Formula & Space group & System & Theory & Remark & Result \\
\hline
zirconium rhodium germanide (Zr$_3$Rh$_4$Ge$_4$) & Immm & - & DFT (r2SCAN) & - & optical absorption per unit volume of a small spherical particle in water between 400 and 700 nm 13 μm²/μm³; optical absorption per unit volume of a small spherical particle in water between 700 and 1350 nm 4.4 μm²/μm³ \\
ZrIrSb & F-43m & - & DFT (r2SCAN) & - & shear elastic modulus 76.8 GPa; Young's modulus E 199 GPa; Poisson's ratio (μ) 0.30; density 10.6 g/cc; bulk modulus B 162 GPa; elastic anisotropy index Aᵁ 0.01 \\
BeCdSi$_2$P$_4$ & I$\bar{4}$ & - & AMSET without the carriers' screening of phonons (r2SCAN's bands fitted to HSE06's, with spin-orbit coupling) & - & relative contribution of polar optical phonons to electron scattering in the pure crystal at 600 K 89 %; n-type power factor anisotropy at 600 K (AMSET, best-axis peak over worst-axis value at the same doping) 1.2; AMSET-calculated best-axis power factor (PF) at 600 K, maximized over electron concentration 44.7 μW/(cm K²); electron conductivity σ$_n$ at 600 K (10¹⁹ electrons/cm³, AMSET) 107 S/cm; μ$_e$ (n = 10¹⁹ cm⁻³, 600 K, AMSET) 67 cm²/(V s) \\
InSb$_2$Te$_4$ & R$\bar{3}$m & - & r2SCAN+rVV10 & - & magnetic moment per atom 0.00 μB/atom \\
iridium bismuth telluride (IrBiTe) & Pca2$_1$ & - & DFT-PBEsol & - & lowest zone-center optical phonon frequency (negative if imaginary) 72.95 cm-1; lattice thermal conductivity (κ$_{xx}$ + κ$_{yy}$ + κ$_{zz}$)/3 at 300 K 11.90 W/mK; κ$_l$,avg (300 K, no isotope scattering) 12.02 W/mK \\
Nb$_2$TiMo intermetallic & Cmm2 & - & SCAN & - & electronic density of states near the Fermi level (within about 0.2 eV) 1.259 states/eV per atom; mean Fermi speed 3.521 10⁵ m/s \\
Ca$_2$Pt$_2$Sn intermetallic & Immm & - & DFT (r2SCAN) & - & real dielectric function ε$_1$(633 nm) -1.2; imaginary permittivity ε″ at 633 nm 8.2 \\
Rb$_4$Th$_2$(P$_2$Se$_6$)$_3$ & P$\bar{1}$ & self-trapped hole (STH) & r2SCAN+rVV10 & - & stabilisation energy of the self-trapped state 0.20 eV; height of the level above the top of the valence band 0.49 eV; strain energy of the distorted lattice 0.29 eV \\
Y$_2$Au$_4$CdIn intermetallic & P4/mmm & - & DFT (r2SCAN) & - & CIELAB lightness L* 88; CIELAB red-green coordinate a* -3; yellowness (b*) 21; chroma C* 21 \\
Pd$_2$As$_2$O$_7$ & C2/m & - & DFT (r2SCAN) & - & Pugh's ratio B/G 2.00; speed of longitudinal sound waves 4.40 km s⁻¹; transverse sound velocity 2.41 km s⁻¹; mean acoustic wave velocity 2.69 km s⁻¹; Θ$_D$ 331 K; minimum lattice thermal conductivity 0.88 W/mK \\
4H-silicon carbide & - & F–C defect pair (F$_{\mathrm{i}}$–C$_{\mathrm{Si}}$) & DFT (r2SCAN) & C_Si–F_i can rearrange into a lower defect & E$_b$ (C$_{\mathrm{Si}}^{0}$ + F$_{\mathrm{i}}^{-1}$ → (C$_{\mathrm{Si}}$–F$_{\mathrm{i}}$)$^{-1}$, positive means attraction) -0.18 eV \\
InSb$_3$O$_6$ & P2$_1$/c & - & hybrid DFT (HSE06) & - & computed smallest valence-to-conduction band separation at the same k-point 2.54 eV \\